Simulation summary

formula, symmetry, system, theory, result
2H-YCuO2, P63/mmc, "Cl on O's site, in the growth that favours it most", r2SCAN with HSE06 band edges, formation energy with Fermi level in mid gap 2.59 eV
CsLiMoF6, C2, -, r2SCAN+U, Curie temperature 0.43 K; mean field temperature 0.63 K; Curie Weiss temperature 0.63 K; magnon bandwidth 0.25 meV; spin wave stiffness 0.72 meV Å²; exchange stiffness 0.00 pJ/m